With PET-OMat (a learned potential that was trained on PBE), at its own relaxed structure and not DFT's, we obtain for YCu (Pm-3m) a cell volume of 41.82 Å³ and a number of formula units Z of 1. Calculations on BaZnOS (P63mc) with r2SCAN meta-GGA yield a cell volume (Z = 2) of 171.7 Å³. Calculations on Sm3Co2Ge3 (Cmcm) with r2SCAN meta-GGA yield a cell volume (32 atoms) of 643.8 Å³. With DFT (PBEsol), we obtain for Rb2TlAuS2 (C2/c) a cell volume (Z = 4) of 778.6 Å³. With r2SCAN meta-GGA, we obtain for MnPt2Ni4 (C2/m) a cell volume (14 atoms) of 176.8 Å³. Calculations on Hf2TaWSi2 (P-4m2) with AM05 yield a cell volume (Z = 1) of 101.0 Å³. Calculations on Cs2NaAlCl6 (Fm-3m) with PET-OMat-S (machine-learned potential) yield a cell volume (Z = 4) of 1140 Å³. With DFT (PBEsol), we obtain for FePtPdCu (F222) a cell volume of 212.3 Å³, a number of atoms in the cell of 16 and a volume per atom of 13.27 Å³. With DFT (PBEsol), we obtain for ordered Mg0.6Hg0.4O (C2/m) a cell volume (20 atoms) of 227.7 Å³ and a volume per atom of 11.38 Å³. With MACE-MPA-0 (machine-learned potential), we obtain for In2Al4P3Sb3 (P3m1) a cell volume (12 atoms) of 319.7 Å³. Calculations on CdSnAs2 (R-3m) with DFT (PBEsol) yield a cell volume (hexagonal axes, 12 atoms) of 266.4 Å³ and a volume per atom of 22.20 Å³. Calculations on MgTiN2 (Pnma) with HSE06 hybrid DFT yield a cell volume of 181.5 Å³, a number of atoms in the cell of 16 and a volume per atom of 11.34 Å³. Calculations on body-centered cubic Nb with DFT-LDA yield a cell volume of 34.09 Å³, a number of atoms in the cell of 2 and a volume per atom of 17.05 Å³. Calculations on MnFeAgAl3 (I4/mmm) with SCAN+rVV10 (remark: doubtful: the cell isn't fully relaxed) yield a cell volume (24 atoms) of 334.5 Å³. With rev-vdW-DF2, we obtain for CdGeGa2O5 (P3m1) a cell volume (Z = 1) of 107.1 Å³. Calculations on Bi4P2Se3 (P-3m1) with rVV10 yield a cell volume (Z = 1) of 253.7 Å³ and a volume per atom of 28.19 Å³.